Computed values

Formula; Space group; Method; Result
HfSiC₂; P6₃mc, hexagonal; LDA; cell volume V (8 atoms) 101.6 Å³
Ba₂MgS₂Cl₂; I4/mmm, tetragonal; rev-vdW-DF2; volume of the unit cell (14 atoms) 396.9 Å³
La₈MgZn₂; C2/m, monoclinic; r2SCAN; volume of the unit cell (22 atoms) 712.4 Å³
Ag₂FeV₃O₁₀; Pm, monoclinic; PBE+U; "volume of the conventional unit cell 224.2 Å³; number of atoms in the cell 16"
K₂Na₂BaSb₂; R3̄m, rhombohedral; r2SCAN; volume of the conventional unit cell (hexagonal axes, Z = 3) 753.7 Å³
hafnium silicon telluride; P4/nmm, tetragonal; r2SCAN; "cell volume 137.7 Å³; number of atoms in the cell 6"
ThSc3Sb4; Cmmm; r2SCAN+rVV10; "volume of the conventional unit cell 433.4 Å³; number of atoms in the cell 16; volume per atom 27.09 Å³"
U₂Ir₂In; P4/mbm, tetragonal; MACE-MPA-0 (machine-learned potential); "volume of the conventional unit cell 209.1 Å³; number of formula units Z 2"
Hf₂IrRh; Fm3̄m, cubic; r2SCAN+D3(BJ)-ATM; cell volume (16 atoms) 275.0 Å³
Sc2Ni3Be; P63/mmc; r2SCAN; "unit cell volume 157.2 Å³; number of atoms in the cell 12"
ZnLiAl; P4mm, tetragonal; PBE; "unit cell volume 51.77 Å³; number of atoms in the cell 3"
Sc₃Sb₂As; Immm, orthorhombic; r2SCAN; "conventional cell volume 285.1 Å³; number of atoms in the cell 12; volume per atom 23.76 Å³"
IrLiIn₂; Fm3̄m, cubic; PBEsol+SOC; "unit cell volume (16 atoms) 268.4 Å³; volume per atom 16.77 Å³"
HfCrN₂; P3̄m1, trigonal; PBEsol; "cell volume V (4 atoms) 41.31 Å³; volume per atom 10.33 Å³"
MgHfIrZn; F-43m; SevenNet-0 (machine-learned potential); "unit cell volume 272.6 Å³; number of atoms in the cell 16"
cadmium selenate; Cmcm, orthorhombic; r2SCAN; "unit-cell volume (Z = 4) 343.7 Å³; volume per atom 14.32 Å³"
Pb4Se2STe; Cmmm; B3LYP; "unit cell volume 507.2 Å³; number of formula units Z 2"
Rh5Sn; C2/m; r2SCAN; "unit cell volume 175.8 Å³; number of atoms in the cell 12"
NbMo; Pm3̄m, cubic; r2SCAN; "volume of the conventional unit cell 33.36 Å³; number of atoms in the cell 2"
beta-gallium nitride; -; LAK; "volume of the conventional unit cell 94.32 Å³; number of formula units Z 4"
Bi₃SbSe₆; P2₁/m, monoclinic; r2SCAN+D4; cell volume V (Z = 2) 590.0 Å³
In₄AlAsSb₄; R3m, rhombohedral; PBEsol; "volume of the conventional unit cell (hexagonal axes) 965.5 Å³; number of formula units Z 3"
LaZrBi; I4/mmm, tetragonal; PBEsol; "unit cell volume (12 atoms) 339.1 Å³; volume per atom 28.26 Å³"
Ba3SrHf4O12; Im-3m; r2SCAN; "cell volume 576.8 Å³; number of formula units Z 2"